Calculated properties

GeS₆Si₄ (space group F4̄3m), carriers: both
functional: a thermal average over PBEsol's bands (fitted to HSE06's)
electron conductivity effective mass (HSE06): 0.318 mₑ

Al₂GeSb₄Zn (space group I4̄2m), carriers: both
functional: a thermal average over PBEsol's bands (fitted to HSE06's, with spin-orbit coupling)
electron conductivity effective mass (HSE06): 0.296 mₑ
hole conductivity effective mass (HSE06 bands): 0.339 mₑ

Ag₂CdS₃SeSi (space group Cm)
functional: a thermal average over PBEsol's bands (fitted to HSE06's, with spin-orbit coupling)
electron conductivity effective mass (HSE06): 0.219 mₑ

Li2HgSiTe4 (space group I-42m)
functional: a thermal average over PBEsol's bands (fitted to HSE06's, with spin-orbit coupling)
electron conductivity effective mass (HSE06): 0.185 mₑ

BSb (space group F4̄3m), carriers: electrons
functional: a thermal average over PBEsol's bands (fitted to HSE06's, with spin-orbit coupling)
electron conductivity effective mass (HSE06): 0.331 mₑ